formula & space group & case & theory & calculated minimum vertical band gap [eV] \\
\hline
mercury chromite & I4$_{1}$/amd & (100) plane strained biaxially by -2% & GW (G0W0@r2SCAN) & 2.090 \\